First-principles data

Fe5B2 [Cmmm] by r2SCAN → rms displacement along one axis at 0 K (Fe) 0.037 Å, rms displacement along one axis at 0 K (B) 0.054 Å
La4CuO7 [C2/m] by r2SCAN → rms displacement along one axis at 0 K (La) 0.033 Å, rms displacement along one axis at 0 K (Cu) 0.040 Å, rms displacement along one axis at 0 K (O) 0.060 Å
GdAlO3 [R-3c] by r2SCAN → rms displacement along one axis at 0 K (Gd) 0.032 Å, rms displacement along one axis at 0 K (Al) 0.040 Å, rms displacement along one axis at 0 K (O) 0.054 Å
MnP2O6 (manganese(II) metaphosphate) [C2/c] by r²SCAN+U → rms displacement along one axis at 0 K (Mn) 0.045 Å, rms displacement along one axis at 0 K (P) 0.043 Å, rms displacement along one axis at 0 K (O) 0.063 Å
SrPtSb [P-6m2] by r²SCAN+rVV10 → rms displacement along one axis at 0 K (Sr) 0.046 Å, rms displacement along one axis at 0 K (Pt) 0.036 Å, rms displacement along one axis at 0 K (Sb) 0.039 Å
Sc7BCl12 [R3] by r2SCAN → rms displacement along one axis at 0 K (Sc) 0.047 Å, rms displacement along one axis at 0 K (B) 0.061 Å, rms displacement along one axis at 0 K (Cl) 0.057 Å
Nb3Te [Pm-3n] by r2SCAN → rms displacement along one axis at 0 K (Nb) 0.034 Å, rms displacement along one axis at 0 K (Te) 0.032 Å
LiCaVO4 [Cmcm] by r2SCAN → rms displacement along one axis at 0 K (Li) 0.092 Å, rms displacement along one axis at 0 K (Ca) 0.048 Å, rms displacement along one axis at 0 K (V) 0.039 Å, rms displacement along one axis at 0 K (O) 0.061 Å